Calculated properties

| compound | symmetry | system | method | remark | result |
|---|---|---|---|---|---|
| ErIrGa | Pnma, #62 | point defect Vac_Er^0, under erbium-rich conditions | DFT (r2SCAN) | - | E_f (unrelaxed) 4.25 eV; change in net magnetisation with 4f moments omitted 0.0 μ_B |
| Au2GaSb | R3m, #160 | - | DFT (r2SCAN) | - | ε′(633 nm) -22; imaginary part of the dielectric constant at a wavelength of 633 nm 24 |
| SrPt2In7 | I4/mmm, #139 | - | DFT (r2SCAN) | - | EFG Vzz (Sr) 0.56 ×10²¹ V/m²; strontium electric field gradient (EFG) asymmetry parameter 0.00; modulus of the strontium nuclear quadrupole coupling e²Qq/h 4.10 MHz; highest Sr NQR frequency 0.683 MHz |
| Ca3BN3 | P4/mmm, #123 | point defect H_i, in the growth environment that most promotes this defect | r2SCAN with HSE06 band edges | further charges may be stable | energy of defect formation with the Fermi level at the gap centre 0.21 eV |
| Ti5TaO12 | C2/m, #12 | - | r2SCAN+U | - | theoretical band gap 0.09 eV |
| Mg4Mn9O13 | R3m, #160 | - | r2SCAN+U | - | electron effective mass 0.50 m₀ |
| CaYAuSi3 | Fmmm, #69 | - | DFT (r2SCAN) | - | C11 222 GPa; C12 36.4 GPa; C13 78.9 GPa; C22 122 GPa; C23 40.9 GPa; C33 218 GPa |
| Cd2BeO3 | Cmc2_1, #36 | T = 600 K | DFT (r2SCAN) | - | phonon frequency at which cumulative κ_lat reaches 50% of the total 48 cm⁻¹; phonon frequency at which cumulative κ_lat reaches 90% of the total 284 cm⁻¹ |
| Ba3Ca2Si2N6 | C2/c | - | r2SCAN+rVV10 | - | shear modulus 37 GPa; modulus of elasticity 97 GPa |
| Cu2AlBS4 | I-4, #82 | - | derived from AMSET without the carriers' screening of phonons (r2SCAN's bands fitted to HSE06's, with spin-orbit coupling), and from the phonons' Boltzmann equation (r2SCAN) | - | peak n-type ZT at 900 K with the lattice thermal conductivity scaled from 300 K 0.497 |
| Na5LiNi2(CO3)2(PO4)2 | Pm, #6 | - | r2SCAN+U | - | spacing between the uppermost valence band and the next one of like spin 0.02 eV |
| Ti3Ir2Au | P4/mmm, #123 | - | DFT (r2SCAN) | - | interband part of Im ε(ω) at a photon energy of 0.5 eV 56; interband part of Im ε(ω) at a photon energy of 0.75 eV 45; interband part of Im ε(ω) at a photon energy of 1 eV 39; interband part of Im ε(ω) at a photon energy of 1.25 eV 27; interband part of Im ε(ω) at a photon energy of 1.5 eV 24; interband part of Im ε(ω) at a photon energy of 2 eV 21 |
| K2AsTe2 | Pnma | - | r2SCAN+rVV10 | - | energy separation ΔE to the next valence band 0.00 eV |
| ZrFeB4 | Cmmm, #65 | - | DFT (r2SCAN) | - | formation enthalpy -0.64 eV per atom |
| TiAgCu2 | Fm-3m | - | DFT-PBEsol | - | bulk modulus B0 151 GPa |
| orthorhombic Sc2W3O12 | - | point defect H_i | r2SCAN with HSE06 band edges | - | transition level ε(-1/+1) measured from the VBM 4.37 eV; transition level ε(-1/+1) measured down from the CBM 1.38 eV |
| Cu8In4Al4SbTe15 | P1, #1 | - | HSEsol | - | density 5.76 g cm⁻³; signed distance to the hull of all other phases (positive above) 31 meV atom⁻¹ |
| Ni8Al | I4/mmm | - | DFT (r2SCAN) | - | EFG Vzz (Al) 0.07 ×10²¹ V/m²; aluminum electric field gradient (EFG) asymmetry parameter 0.00; modulus of the aluminum nuclear quadrupole coupling e²Qq/h 0.231 MHz; highest Al NQR frequency 0.069 MHz |
| Ba6Ga5N | R-3c, #167 | - | DFT (r2SCAN) | - | C11 52.5 GPa; C12 20.9 GPa; C13 16.6 GPa; C33 55.6 GPa; C44 18.6 GPa; C14 3.3 GPa |
| TaV2MoO6 | R3, #146 | - | DFT-PBEsol | doubtful: it relaxed to a cell whose proportions differ from the given one's by over 8% | lowest zone-centre optic mode frequency (negative when imaginary) 143.3 cm⁻¹ |
| Mg3PdAl3Ge2 | P-62m, #189 | - | DFT (r2SCAN) | - | bulk modulus B0 84 GPa |
| AlZr12Sn2RuO32 | Fmm2 | - | DFT (r2SCAN) | - | net magnetization 0.00 μB per atom |
| hexagonal La2O3 | - | Mn interstitial migration, q = +3, unpaired electrons: 4 | hybrid DFT (HSE06) | The lowest form's or the saddle's largest moves, in the smaller cell and then in HSE06, add up to over 0.8 Å, so HSE06's value is less sure | migration barrier in the (0 0 1) plane 1.14 eV |
| BaWO4-II | - | - | DFT (r2SCAN) | - | electron effective mass 5.70 m₀ |